When C$_{\mathrm{O}}$ in Sr$_{2}$PO$_{3}$N in Pnma, No. 62 (8d site (0.23, 0.53, 0.33), growth conditions most favorable to the defect) is calculated with r²SCAN with HSE06 band edges, the E$_{form}$ (E$_{F}$ at midgap) is 3.38 eV.
When PtCu$_{5}$ in Cmmm, No. 65 is calculated with r2SCAN, the incompressibility is 181 GPa.
We ran r2SCAN on LaCo$_{3}$GeC in P6/mmm, No. 191 (nonmagnetic calculation) and found that its calculated band gap E$_{g}$ is 0.00 eV.
When Ga on Ta's site in SrGaTaO5 in C2/c (in the growth that favours it most) is calculated with r²SCAN with HSE06 band edges, the defect formation energy at the valence band maximum (q = +1) is 1.84 eV, the defect formation energy at the valence band maximum (q = -1) is 4.53 eV and the defect formation energy at the valence band maximum (q = -2) is 6.35 eV.
We ran PBE+D3 on niobium tin carbide MAX phase and found that its C$_{33}$ is 282 GPa, its C$_{44}$ is 112 GPa and its C$_{66}$ is 86.3 GPa.
We ran r²SCAN+rVV10 shifted to the HSE06 gap on Ca4Te2SeS in P2/m and found that its calculated absorption onset energy minus bandgap is 0.93 eV, its direct optical absorption onset E$_{onset}$ at 10 μm⁻¹ is 3.52 eV, its α$_{dir}$(589 nm) is 0.00 per μm and its photovoltaic efficiency limit of a 0.5 μm film from direct optical transitions is 2.3 %.
We ran r2SCAN on V$_{3}$Ru$_{4}$Ge in R-3m, No. 166 and found that its E$_{f}$ is -0.37 eV per atom.
We ran r²SCAN+rVV10 on InTe$_{2}$Se in P2$_{1}$/m, No. 11 and found that its In-projected mean phonon frequency is 102 cm⁻¹, its Te-projected mean phonon frequency is 90 cm⁻¹ and its Se-projected mean phonon frequency is 135 cm⁻¹.